r²SCAN predicts that Ni₇Pt₂ (C2/m) has a magnetization M of 0.70 μ_B/atom.
r²SCAN predicts that Ni2CuAuN (P4/mmm) has a Ni 3d partial density of states at the Fermi level per eV per Ni atom of 0.86, a Cu 3d partial density of states at the Fermi level per eV per Cu atom of 0.073, an Au 5d partial density of states at the Fermi level per eV per Au atom of 0.049 and a N 2p partial density of states at the Fermi level per eV per N atom of 0.37.
r2SCAN+rVV10 gives HoPSe4 (P-1) (remark: 4f levels left out) an E_above_hull of 0.0 meV/atom and a ρ of 5.31 g/cm3.
HSE06+SOC gives n-type carriers in ordered Ga₀.₅Al₀.₅F₃ (R3̄) a Seebeck coefficient α for a doping density of 1e+18/cm³ at 600 K of -510 uV/K, a Seebeck coefficient α for a doping density of 1e+19/cm³ at 600 K of -314 uV/K and a Seebeck coefficient α for a doping density of 1e+20/cm³ at 600 K of -136 uV/K.
GGA-PBEsol predicts that C54 TiSi₂ (Fddd) (+2% biaxial strain in the (010) plane) has a ρ(300 K) of 12.4 micro-ohm cm. Measurements on unstrained TiSi2 (Fddd) find a resistivity of 15 μΩ cm (bulk).
r2SCAN+rVV10 gives LiZr₄S₇ (R3m) a shear elastic modulus of 29 GPa and a Young's modulus E of 73 GPa.
r²SCAN predicts that LiBaSb (P6₃/mmc) has a phononic thermal conductivity κ_ph parallel to the crystallographic a axis at 300 K from the BTE at the r2SCAN level of 3.70 W/(m K), a BTE-calculated b-direction phonon thermal conductivity κ_ph at 300 K in r2SCAN of 3.70 W/(m K), a c-axis lattice thermal conductivity at 300 K from the Boltzmann transport equation with r2SCAN of 3.16 W/(m K), a κ-weighted median phonon MFP (r2SCAN, BTE, 300 K) of 25.2 nm, a κ_L (avg., isotopically pure, 300 K, r2SCAN-BTE) of 3.61 W/(m K) and a proportion of heat-carrying phonon scattering due to four-phonon interactions in an r2SCAN BTE calculation at 300 K of 26.4 %.
r²SCAN predicts that Ca₆Pd₂Ag (Immm) has a plasma frequency of 2.84 eV, a √⟨v_F²⟩ of 3.96 ×10⁵ m/s, a ρλ of 25.6 ×10⁻¹⁶ Ω m², a min. plasma freq. of 2.82 eV, a max. plasma freq. of 2.89 eV and a ρ_0λ along the best axis of 25.5 ×10⁻¹⁶ Ω m².
r²SCAN gives an Y₂Ir₅B₄(010) slab (Fmmm) a work function of 3.58 eV.
r²SCAN predicts that Y₄Ni₂SnGe₄ (C2/m) has a principal EFG component V_zz at the Ni site of -2.08 ×10²¹ V/m², a Ni-site field-gradient asymmetry parameter of 0.67, an abs(C_Q) for Ni of 8.16 MHz, a highest-frequency Ni NQR line of 4.37 MHz, a principal EFG component V_zz at the Sn site of -19.4 ×10²¹ V/m² and a Sn-site field-gradient asymmetry parameter of 0.27.
GGA-PBEsol gives LaYRu2Co2B4 (C222) (+1.5% uniaxial strain along [100], other dimensions held) a lowest optical phonon frequency at Γ (imaginary shown as negative) of 112.0 1/cm.
HSE predicts that a Ti₂Pt₂GaBi(001) slab (I4̄2d) (outermost layer a half layer of Pt, subsurface Ti, from the bulk band edges) has a conduction band minimum below the vacuum level of 3.46 eV.